| Crystal | Space group | Theory | Remark | Result |
|---|---|---|---|---|
| Al₆C₃N₂ | R-3m | HSE06 + spin-orbit coupling | - | σ/τ at zero doping and T = 300 K 0.0043 ×10¹⁸ per Ω m s; σ/τ at zero doping and T = 600 K 0.41 ×10¹⁸ per Ω m s; σ/τ at zero doping and T = 900 K 2.1 ×10¹⁸ per Ω m s |
| antiperovskite Rb₃OBr | - | r2SCAN + spin-orbit coupling | The undoped crystal's own electrons and holes change the coefficient by 10 μV/K or more up to 10¹⁸ per cm³ at 600 K and up to 10¹⁹ at 900 K, and the second set's often at heavier doping and lower temperature too. Those values, of which some even have their sign reversed, hang on the gap, and on giving electrons and holes the same relaxation time. r2SCAN usually makes a gap too narrow. HSE06 gives these bands a gap of 1.61 eV | σ/τ at zero doping and T = 600 K 0.0035 ×10¹⁸ per Ω m s; σ/τ at zero doping and T = 900 K 0.093 ×10¹⁸ per Ω m s |
| Ruddlesden-Popper Ba₃Zr₂S₇ | I4/mmm | HSE06 + spin-orbit coupling | - | intrinsic a-axis conductivity per unit relaxation time (σa/τ) at T = 600 K 9.3e-05 ×10¹⁸ per Ω m s; intrinsic a-axis conductivity per unit relaxation time (σa/τ) at T = 900 K 0.0097 ×10¹⁸ per Ω m s; ratio of c-axis electrical conductivity to relaxation time at 600 K without doping 1.1e-05 ×10¹⁸ per Ω m s; ratio of c-axis electrical conductivity to relaxation time at 900 K without doping 0.00072 ×10¹⁸ per Ω m s |
| Zn4Te3Se | P-43m | r2SCAN + spin-orbit coupling | - | σ/τ at zero doping and T = 900 K 0.0010 ×10¹⁸ per Ω m s |
| CuIn3P2Te2 | P-4m2 | HSE06 + spin-orbit coupling | - | σ/τ at zero doping and T = 600 K 0.0035 ×10¹⁸ per Ω m s; σ/τ at zero doping and T = 900 K 0.060 ×10¹⁸ per Ω m s |
| half-Heusler TiIrAs | - | HSE06 + spin-orbit coupling | - | σ/τ at zero doping and T = 900 K 0.0010 ×10¹⁸ per Ω m s |
| ScSeS | C2/m | r2SCAN + spin-orbit coupling | The undoped crystal's own electrons and holes change the coefficient by 10 μV/K or more up to 10¹⁹ per cm³ at 600 K and up to 10²⁰ at 900 K, and the second set's often at heavier doping and lower temperature too. Those values hang on the gap, and on giving electrons and holes the same relaxation time. r2SCAN usually makes a gap too narrow. HSE06 gives these bands a gap of 0.89 eV | intrinsic conductivity normalised by the scattering time τ along the axis of highest σ at room temperature 0.0034 ×10¹⁸ per Ω m s; intrinsic conductivity normalised by the scattering time τ along the axis of highest σ at 600 K 0.37 ×10¹⁸ per Ω m s; intrinsic conductivity normalised by the scattering time τ along the axis of highest σ at 900 K 2.5 ×10¹⁸ per Ω m s; second-largest eigenvalue of the σ/τ tensor at zero doping and 300 K 0.0033 ×10¹⁸ per Ω m s; second-largest eigenvalue of the σ/τ tensor at zero doping and 600 K 0.25 ×10¹⁸ per Ω m s; second-largest eigenvalue of the σ/τ tensor at zero doping and 900 K 1.3 ×10¹⁸ per Ω m s |
| Rb₃Au₃Sb₂ | R-3m | HSE06 + spin-orbit coupling | - | σ/τ at zero doping and T = 900 K 0.0015 ×10¹⁸ per Ω m s |
| Ba2HfTe2S2 | I4/mmm | r2SCAN + spin-orbit coupling | The undoped crystal's own electrons and holes change the coefficient by 10 μV/K or more up to 10¹⁸ per cm³ at 300 K, up to 10¹⁹ at 600 K and up to 10²⁰ at 900 K, and the second set's often at heavier doping and lower temperature too. Those values, of which some even have their sign reversed, hang on the gap, and on giving electrons and holes the same relaxation time. r2SCAN usually makes a gap too narrow. HSE06 gives these bands a gap of 0.56 eV | intrinsic a-axis conductivity per unit relaxation time (σa/τ) at room temperature 0.017 ×10¹⁸ per Ω m s; intrinsic a-axis conductivity per unit relaxation time (σa/τ) at T = 600 K 0.50 ×10¹⁸ per Ω m s; intrinsic a-axis conductivity per unit relaxation time (σa/τ) at T = 900 K 2.0 ×10¹⁸ per Ω m s; ratio of c-axis electrical conductivity to relaxation time at room temperature without doping 0.010 ×10¹⁸ per Ω m s; ratio of c-axis electrical conductivity to relaxation time at 600 K without doping 0.25 ×10¹⁸ per Ω m s; ratio of c-axis electrical conductivity to relaxation time at 900 K without doping 0.81 ×10¹⁸ per Ω m s |
| Ca₃Ge₂P₄ | P2₁/c | HSE06 + spin-orbit coupling | - | intrinsic conductivity normalised by the scattering time τ along the axis of highest σ at 900 K 0.0020 ×10¹⁸ per Ω m s; second-largest eigenvalue of the σ/τ tensor at zero doping and 900 K 0.0013 ×10¹⁸ per Ω m s; undoped σ/τ along the least conducting axis at 900 K 0.0010 ×10¹⁸ per Ω m s |
| black P | Cmce | HSE06 + spin-orbit coupling | - | intrinsic a-axis conductivity per unit relaxation time (σa/τ) at room temperature 8.9e-05 ×10¹⁸ per Ω m s; intrinsic a-axis conductivity per unit relaxation time (σa/τ) at T = 600 K 0.018 ×10¹⁸ per Ω m s; intrinsic a-axis conductivity per unit relaxation time (σa/τ) at T = 900 K 0.18 ×10¹⁸ per Ω m s; intrinsic b-axis conductivity normalised by the relaxation time τ at room temperature 0.00040 ×10¹⁸ per Ω m s; intrinsic b-axis conductivity normalised by the relaxation time τ at 600 K 0.061 ×10¹⁸ per Ω m s; intrinsic b-axis conductivity normalised by the relaxation time τ at 900 K 0.43 ×10¹⁸ per Ω m s |
| Sr₂Cu₂O₅ | Pbam | r2SCAN + spin-orbit coupling | The undoped crystal's own electrons and holes change the coefficient by 10 μV/K or more up to 10²¹ per cm³ at 300 K, up to 10²¹ at 600 K and up to 10²¹ at 900 K, and the second set's often at heavier doping and lower temperature too. Those values, of which some even have their sign reversed, hang on the overlap, and on giving electrons and holes the same relaxation time. r2SCAN can close a real gap | intrinsic a-axis conductivity per unit relaxation time (σa/τ) at room temperature 23 ×10¹⁸ per Ω m s; intrinsic a-axis conductivity per unit relaxation time (σa/τ) at T = 600 K 22 ×10¹⁸ per Ω m s; intrinsic a-axis conductivity per unit relaxation time (σa/τ) at T = 900 K 21 ×10¹⁸ per Ω m s; intrinsic b-axis conductivity normalised by the relaxation time τ at room temperature 11 ×10¹⁸ per Ω m s; intrinsic b-axis conductivity normalised by the relaxation time τ at 600 K 11 ×10¹⁸ per Ω m s; intrinsic b-axis conductivity normalised by the relaxation time τ at 900 K 12 ×10¹⁸ per Ω m s |